Simulation summary

With DFT (r2SCAN), we obtain for TiNb4Mn5 (#123) a plasma frequency of 4.67 eV, a rms Fermi velocity of 5.95 ×10⁵ m/s, a resistivity times mean free path of 14.4 ×10⁻¹⁶ Ω m², a lowest plasma frequency of 4.24 eV, a highest plasma frequency of 4.88 eV and a resistivity times mean free path along best axis of 13.7 ×10⁻¹⁶ Ω m².
Calculations on Sr2Au4ZnSn3 (#115) with DFT (r2SCAN) yield a plasma frequency of 4.83 eV, a rms Fermi velocity of 7.29 ×10⁵ m/s, a resistivity times mean free path of 16.5 ×10⁻¹⁶ Ω m², a lowest plasma frequency of 4.38 eV, a highest plasma frequency of 5.04 eV and a resistivity times mean free path along best axis of 14.3 ×10⁻¹⁶ Ω m².
With DFT (r2SCAN), we obtain for Y2Sn3 (P-1) a plasma frequency of 2.39 eV, a rms Fermi velocity of 3.49 ×10⁵ m/s, a resistivity times mean free path of 32.8 ×10⁻¹⁶ Ω m², a lowest plasma frequency of 2.14 eV, a highest plasma frequency of 2.73 eV and a resistivity times mean free path along best axis of 26.6 ×10⁻¹⁶ Ω m².
Calculations on CaLaSi2 (Pmc21) with DFT (r2SCAN) yield a plasma frequency of 2.39 eV, a rms Fermi velocity of 3.04 ×10⁵ m/s, a resistivity times mean free path of 29.9 ×10⁻¹⁶ Ω m², a lowest plasma frequency of 1.63 eV, a highest plasma frequency of 3.39 eV and a resistivity times mean free path along best axis of 16.8 ×10⁻¹⁶ Ω m².
With DFT (r2SCAN), we obtain for Er3Pd7P4 (C2/m) a plasma frequency of 2.58 eV, a rms Fermi velocity of 2.76 ×10⁵ m/s, a resistivity times mean free path of 22.7 ×10⁻¹⁶ Ω m², a lowest plasma frequency of 2.14 eV, a highest plasma frequency of 2.93 eV and a resistivity times mean free path along best axis of 18.3 ×10⁻¹⁶ Ω m².
With DFT (r2SCAN), we obtain for HfZn3 (R-3m) a plasma frequency of 3.89 eV, a rms Fermi velocity of 5.06 ×10⁵ m/s, a resistivity times mean free path of 18.0 ×10⁻¹⁶ Ω m², a lowest plasma frequency of 3.87 eV, a highest plasma frequency of 3.92 eV and a resistivity times mean free path along best axis of 17.0 ×10⁻¹⁶ Ω m².
With DFT (r2SCAN), we obtain for Ca3Mg2Cu (#63) a plasma frequency of 3.72 eV, a rms Fermi velocity of 4.87 ×10⁵ m/s, a resistivity times mean free path of 18.5 ×10⁻¹⁶ Ω m², a lowest plasma frequency of 3.34 eV, a highest plasma frequency of 3.95 eV and a resistivity times mean free path along best axis of 16.1 ×10⁻¹⁶ Ω m².
With DFT (r2SCAN), we obtain for Mg5Ag2Ga5 (#12) a plasma frequency of 6.15 eV, a rms Fermi velocity of 9.57 ×10⁵ m/s, a resistivity times mean free path of 13.2 ×10⁻¹⁶ Ω m², a lowest plasma frequency of 5.59 eV, a highest plasma frequency of 6.69 eV and a resistivity times mean free path along best axis of 11.4 ×10⁻¹⁶ Ω m².
Calculations on Co2IrSb6 (#162) with DFT (r2SCAN) yield a plasma frequency of 3.13 eV, a rms Fermi velocity of 4.20 ×10⁵ m/s, a resistivity times mean free path of 21.9 ×10⁻¹⁶ Ω m², a lowest plasma frequency of 3.06 eV, a highest plasma frequency of 3.28 eV and a resistivity times mean free path along best axis of 19.0 ×10⁻¹⁶ Ω m².
With DFT (r2SCAN), we obtain for Sc2AgIn (#225) a plasma frequency of 3.08 eV, a rms Fermi velocity of 3.59 ×10⁵ m/s and a resistivity times mean free path of 19.3 ×10⁻¹⁶ Ω m².
With DFT (r2SCAN), we obtain for TiV2Cu (#99) a plasma frequency of 2.76 eV, a rms Fermi velocity of 2.02 ×10⁵ m/s, a resistivity times mean free path of 14.5 ×10⁻¹⁶ Ω m², a lowest plasma frequency of 2.37 eV, a highest plasma frequency of 2.94 eV and a resistivity times mean free path along best axis of 12.7 ×10⁻¹⁶ Ω m².
With DFT (r2SCAN), we obtain for HfZrP (#62) a plasma frequency of 3.02 eV, a rms Fermi velocity of 3.29 ×10⁵ m/s, a resistivity times mean free path of 18.6 ×10⁻¹⁶ Ω m², a lowest plasma frequency of 2.24 eV, a highest plasma frequency of 3.85 eV and a resistivity times mean free path along best axis of 11.7 ×10⁻¹⁶ Ω m².
Calculations on Ca3MgO (#221) with DFT (r2SCAN) yield a plasma frequency of 3.96 eV, a rms Fermi velocity of 5.32 ×10⁵ m/s and a resistivity times mean free path of 17.1 ×10⁻¹⁶ Ω m².
Calculations on LaSn2Bi2 (#63) with r2SCAN+rVV10 yield a plasma frequency of 4.92 eV, a rms Fermi velocity of 6.88 ×10⁵ m/s, a resistivity times mean free path of 15.4 ×10⁻¹⁶ Ω m², a lowest plasma frequency of 3.88 eV, a highest plasma frequency of 5.53 eV and a resistivity times mean free path along best axis of 12.8 ×10⁻¹⁶ Ω m².
Calculations on La2PdAu3Sn2 (#156) with DFT (r2SCAN) yield a plasma frequency of 3.92 eV, a rms Fermi velocity of 4.81 ×10⁵ m/s, a resistivity times mean free path of 18.1 ×10⁻¹⁶ Ω m², a lowest plasma frequency of 2.24 eV, a highest plasma frequency of 4.53 eV and a resistivity times mean free path along best axis of 14.1 ×10⁻¹⁶ Ω m².
Calculations on Ca2GaBi2 (#36) with r2SCAN+rVV10 yield a plasma frequency of 2.97 eV, a rms Fermi velocity of 8.51 ×10⁵ m/s, a resistivity times mean free path of 51.1 ×10⁻¹⁶ Ω m², a lowest plasma frequency of 0.50 eV, a highest plasma frequency of 5.08 eV and a resistivity times mean free path along best axis of 17.8 ×10⁻¹⁶ Ω m².